Formula & Space group & System & Theory & Surface relaxation Δz of the outer O atoms (relative to the slab center, outward positive) [Å] \\
\hline
MoO6Sb2 & P-1 & (001) surface, top layer 4 O, then 4 Sb & r²SCAN & 0.03 \\